1. Co2GaY in No. 166: r2SCAN Ga 4p electron count per atom (filled states) 2.8, centroid of the occupied Ga 4p PDOS (EF = 0) -3.06 eV
2. BaLa2PtO5 in P4/mbm, K on Ba's site, in the growth that favours it most: r2SCAN with HSE06 band edges (remark: further charges may be stable) defect formation energy at the valence band maximum (q = -1) 0.83 eV